r2SCAN+rVV10 run on K3CeU2Se6 (C2/m) finished: formation energy = -1.77 eV atom⁻¹
r2SCAN with HSE06 band edges run on elpasolite ScNaCs₂F₆, O_{F} defect, growth conditions giving the lowest defect formation energy finished: defect formation energy ΔHD,q (q = +2, EF = EV) = -0.57 eV, defect formation energy ΔHD,q (q = 0, EF = EV) = 1.55 eV, defect formation energy ΔHD,q (q = -1, EF = EV) = 6.14 eV
r2SCAN+rVV10 run on zirconium ditelluride/single-layer tin diselenide finished: ideal work of separation (unrelaxed) = 0.236 J/m², monolayer–substrate separation = 3.52 Å, WF of the contact = 5.03 eV, E_vac(with sheet) − E_vac(without sheet) = 0.249 eV
r2SCAN meta-GGA run on FeCoIr2Be2Si2 (P-4m2) finished: EFG Vzz (Be) = -0.04 ×10²¹ V/m², EFG asymmetry (Si) = 0.67
r2SCAN meta-GGA run on Rb3ZnH5 (I4/mcm) finished: vibrational free energy at 50 K = 89 meV per atom, vibrational free energy at 100 K = 85 meV per atom, vibrational free energy at 200 K = 67 meV per atom, vibrational free energy at 298 K = 43 meV per atom, vibrational free energy at 600 K = -63 meV per atom, vibrational free energy at 1000 K = -253 meV per atom
r2SCAN+U run on FeTlCs₂F₆ (Fm3̄m) finished: net spin moment = 0.00 μ_B/atom
r2SCAN meta-GGA run on CuCaSi₄O₁₀ (P4/ncc) finished: rms displacement of O along c at 298 K = 0.122 Å, 298 K rms displacement ⟨u_⊥c²⟩^(1/2) of oxygen atoms = 0.110 Å
r2SCAN+rVV10 run on Pa₂Li₃NaTe₆ (C2/m) finished: unsigned on-site spin magnetic moment (Pa, w/ SOC) = 0.94 μB
r2SCAN+U+rVV10 run on NiReSbO7 (P-3), (0001) surface finished: surface ionisation potential from a semi-local functional = 9.27 eV, surface electron affinity at the semilocal level = 5.81 eV
r2SCAN+rVV10 run on Si₃B₁₀C (Cm) finished: formation energy = 0.03 eV atom⁻¹
r2SCAN meta-GGA run on LaAg(SeO4)2 (P-1) finished: K/G = 2.98, compressional wave velocity = 4.08 km s⁻¹, transverse speed of sound = 1.96 km s⁻¹, mean sound velocity vm = 2.21 km s⁻¹, Debye temperature θD = 268 K, minimum lattice thermal conductivity = 0.74 W/mK
r2SCAN+rVV10 with HSE06 band edges run on phosphorus(010) grown on trigonal silicon nitride (101̄0) finished: VBO (P relative to Si₃N₄) = 1.19 eV, CBO (P relative to Si₃N₄) = -4.56 eV
DFT (PBEsol) run on SnIr₃Ti₃Li₃Si₂ (Imm2), under biaxial strain of +0.75% in the (100) plane finished: E_strain = 1.666 meV per atom, mean biaxial stress (tension positive) = 2.550 GPa
r2SCAN meta-GGA run on SrMgCu2Ga2 (P-3m1) finished: average Bader charge of Sr = 1.39 e, average Bader charge of Mg = 1.59 e, average Bader charge of Cu = -0.83 e, average Bader charge of Ga = -0.66 e
HSE06 hybrid DFT run on InNaCl₄ (Pbcn) finished: calculated smallest direct gap = 4.76 eV
r2SCAN meta-GGA run on AgTa₂ (I4/mmm) finished: ab-plane ρ × λ = 8.160 10⁻¹⁶ Ω m², product of resistivity and electron mean free path along the c direction = 15.76 10⁻¹⁶ Ω m²